First-principles data

Ba2ZnSbP (space group #11) by r²SCAN+rVV10 → energy above the convex hull 8 meV/atom, atomisation energy per atom 3.58 eV per atom, theoretical density 4.87 g/cm³, formation energy with SOC -1.087 eV per atom
CsLiIn2I8 (space group P-3) by r²SCAN+rVV10 → energy above the convex hull 0.0 meV/atom, atomisation energy per atom 2.57 eV per atom, theoretical density 4.65 g/cm³, formation energy with SOC -0.954 eV per atom